DFT results

Task: estimate the r2SCAN meta-GGA result for ZrVPt$_{6}$ [No. 123].
Answer: permittivity at 633 nm (ε1) 14 and permittivity at 633 nm (ε2) 36

Q: What does r2SCAN meta-GGA give for Ca2Ni4Ge3As [P4mm]?
A: The permittivity at 633 nm (ε1) is 0.58 and the permittivity at 633 nm (ε2) is 8.8.

Task: estimate the r2SCAN meta-GGA result for Sr$_{2}$In$_{3}$ [No. 64].
Answer: permittivity at 633 nm (ε1) -5.0 and permittivity at 633 nm (ε2) 18

Q: What does r2SCAN meta-GGA give for YMg$_{4}$In$_{2}$ [No. 136]?
A: The permittivity at 633 nm (ε1) is -9.0 and the permittivity at 633 nm (ε2) is 26.

Task: estimate the r2SCAN+rVV10 result for AgGe$_{5}$Te$_{6}$ [No. 12].
Answer: permittivity at 633 nm (ε1) -12 and permittivity at 633 nm (ε2) 45

Task: estimate the r2SCAN meta-GGA result for Sc2Ag3Ga2 [Cmmm].
Answer: permittivity at 633 nm (ε1) 0.47 and permittivity at 633 nm (ε2) 22

Task: estimate the r2SCAN meta-GGA result for BaSr$_{5}$Zn$_{6}$ [No. 65].
Answer: permittivity at 633 nm (ε1) -7.3 and permittivity at 633 nm (ε2) 12

Q: What does r2SCAN meta-GGA give for YGeSe [No. 129]?
A: The permittivity at 633 nm (ε1) is -1.8 and the permittivity at 633 nm (ε2) is 5.0.

Task: estimate the r2SCAN meta-GGA result for Y$_{2}$Pt$_{4}$AgGa$_{3}$ [No. 115].
Answer: permittivity at 633 nm (ε1) -6.0 and permittivity at 633 nm (ε2) 13

Task: estimate the r2SCAN meta-GGA result for Sc$_{4}$AlGeN$_{2}$ [No. 187].
Answer: permittivity at 633 nm (ε1) 0.05 and permittivity at 633 nm (ε2) 11

Q: What does r2SCAN meta-GGA give for GdPaRu$_{2}$ [No. 123]?
A: The permittivity at 633 nm (ε1) is 5.8 and the permittivity at 633 nm (ε2) is 22.

Task: estimate the r2SCAN meta-GGA result for Pt$_{9}$AgSn$_{2}$ [No. 123].
Answer: permittivity at 633 nm (ε1) -8.5 and permittivity at 633 nm (ε2) 36

Q: What does r2SCAN meta-GGA give for La$_{2}$Ru$_{2}$GaSn [No. 8]?
A: The permittivity at 633 nm (ε1) is 5.3 and the permittivity at 633 nm (ε2) is 21.

Task: estimate the r2SCAN meta-GGA result for MgNiRh$_{2}$B [No. 123].
Answer: permittivity at 633 nm (ε1) -1.3 and permittivity at 633 nm (ε2) 26

Q: What does r2SCAN meta-GGA give for Zr$_{5}$RuCu$_{4}$ [No. 123]?
A: The permittivity at 633 nm (ε1) is -1.8 and the permittivity at 633 nm (ε2) is 17.

Q: What does r2SCAN meta-GGA give for Ca$_{3}$YIn$_{12}$ [No. 123]?
A: The permittivity at 633 nm (ε1) is -27 and the permittivity at 633 nm (ε2) is 18.

Task: estimate the r2SCAN meta-GGA result for K$_{3}$Mg$_{20}$In$_{14}$ [No. 221].
Answer: permittivity at 633 nm (ε1) -4.6 and permittivity at 633 nm (ε2) 43

Q: What does r2SCAN meta-GGA give for Sc$_{3}$NiPd$_{2}$Al$_{3}$ [No. 189]?
A: The permittivity at 633 nm (ε1) is -1.2 and the permittivity at 633 nm (ε2) is 19.

Task: estimate the r2SCAN meta-GGA result for Sc$_{4}$Cu$_{2}$ZnGa [No. 166].
Answer: permittivity at 633 nm (ε1) 2.3 and permittivity at 633 nm (ε2) 13

Task: estimate the r2SCAN+U result for LaNiO$_{3}$ [No. 140].
Answer: permittivity at 633 nm (ε1) 1.3 and permittivity at 633 nm (ε2) 3.5

Task: estimate the r2SCAN meta-GGA result for Ba2Pd4InGa3 [P-4m2].
Answer: permittivity at 633 nm (ε1) -10 and permittivity at 633 nm (ε2) 11

Q: What does r2SCAN meta-GGA give for CaRh3ZnGa [P-6m2]?
A: The permittivity at 633 nm (ε1) is -14 and the permittivity at 633 nm (ε2) is 15.

Q: What does r2SCAN meta-GGA give for Mg3Ni9GeC2 [P-3m1]?
A: The permittivity at 633 nm (ε1) is -7.5 and the permittivity at 633 nm (ε2) is 16.

Task: estimate the r2SCAN meta-GGA result for PdS [P42/mmc].
Answer: permittivity at 633 nm (ε1) 18 and permittivity at 633 nm (ε2) 15

Q: What does r2SCAN+rVV10 give for Sr$_{10}$Bi$_{4}$O$_{3}$ [No. 139]?
A: The permittivity at 633 nm (ε1) is 5.3 and the permittivity at 633 nm (ε2) is 0.41.

Q: What does r2SCAN meta-GGA give for Cu5Ge2 [R-3m]?
A: The permittivity at 633 nm (ε1) is -9.0 and the permittivity at 633 nm (ε2) is 2.9.

Q: What does r2SCAN meta-GGA give for Y$_{3}$RhPt$_{2}$InGe$_{2}$ [No. 38]?
A: The permittivity at 633 nm (ε1) is 6.8 and the permittivity at 633 nm (ε2) is 18.

Task: estimate the r2SCAN meta-GGA result for MgPd$_{6}$Pt [No. 123].
Answer: permittivity at 633 nm (ε1) -14 and permittivity at 633 nm (ε2) 18

Task: estimate the r2SCAN meta-GGA result for HfGeSi [No. 63].
Answer: permittivity at 633 nm (ε1) 10 and permittivity at 633 nm (ε2) 23

Q: What does r2SCAN meta-GGA give for Nb$_{4}$CuSi [No. 124]?
A: The permittivity at 633 nm (ε1) is 1.9 and the permittivity at 633 nm (ε2) is 33.

Task: estimate the r2SCAN meta-GGA result for Cd$_{2}$OS [No. 156].
Answer: permittivity at 633 nm (ε1) 5.3 and permittivity at 633 nm (ε2) 1.7

Task: estimate the r2SCAN meta-GGA result for Ni9Al3C [P4/mmm].
Answer: permittivity at 633 nm (ε1) -8.0 and permittivity at 633 nm (ε2) 16